{"compound": "Al3CuTe5", "space_group": "P1, #1", "method": "BEEF-vdW", "volume per atom [Å³/atom]": 31.1}
{"compound": "Cr2W", "space_group": "Fd-3m, #227", "method": "r2SCAN", "abs. cross section per particle volume (small sphere in water, 400–700 nm) [μm²/μm³]": 8.2, "abs. cross section per particle volume (small sphere in water, 700–1350 nm) [μm²/μm³]": 3.4}
{"compound": "Bi4SnSiO10", "space_group": "Cm", "method": "evGW@r2SCAN", "median optical transition energy [eV]": 8.552}
{"compound": "InAcLaN3", "space_group": "P2_1/m, #11", "method": "HSE06", "calculated minimum direct band gap [eV]": 1.81, "calculated Eg (with SOC) [eV]": 1.76, "calculated lowest direct bandgap including spin-orbit interaction [eV]": 1.81}
{"compound": "MoWVNb", "space_group": "F-43m, #216", "method": "r2SCAN", "ωp [eV]": 7.50, "Fermi velocity vF (rms) [×10⁵ m/s]": 6.57, "λ × ρ0 [×10⁻¹⁶ Ω m²]": 6.55}
{"compound": "P2Se", "space_group": "P2_1/m, #11", "system": "absolute temperature 600 K", "method": "r2SCAN+rVV10", "cutoff frequency for 50% of the phonon heat transport in 100 nm grains [cm⁻¹]": 85, "cutoff frequency for 90% of the phonon heat transport in 100 nm grains [cm⁻¹]": 211}
{"compound": "TiSrKF6", "space_group": "Imma, #74", "method": "r2SCAN+U", "me* [m₀]": 13.00}
{"compound": "Cs2SbHCl6", "space_group": "Cm", "method": "r2SCAN+rVV10 shifted to the HSE06 gap", "RI at 589 nm (almost normal to the bc plane)": 1.83, "index of refraction along b at a wavelength of 589 nm": 1.91, "refractive index (589 nm, 4° from c)": 1.97}
{"compound": "BiLiCs2Cl6", "space_group": "Fm-3m, #225", "method": "r2SCAN shifted to the HSE06 gap with spin–orbit coupling", "n∞": 1.89, "ion-clamped dielectric constant": 3.58, "refractive index n (λ = 589 nm)": 1.96, "Abbe number": 17, "energy at which direct absorption first reaches 1 per micrometre [eV]": 3.88, "calculated energy difference ΔE (absorption onset minus band gap) [eV]": 0.50}
{"compound": "NbAg3S4", "space_group": "P-43m, #215", "method": "r2SCAN", "remark": "signs depend on the cell's orientation", "second-order NLO tensor element d14 [pm/V]": -3.26}
{"compound": "Zn3Cd4MgTe8", "space_group": "P3m1, #156", "method": "PET-MAD-S 1.6 (machine-learned potential)", "volume per atom [Å³/atom]": 32.4}
{"compound": "Ra2B5O9I", "space_group": "Pnn2, #34", "system": "H interstitial defect (H(i))", "method": "HSE06", "(1-/1+) CTL above the VBM [eV]": 3.20, "(1-/1+) CTL below the CBM [eV]": 2.15}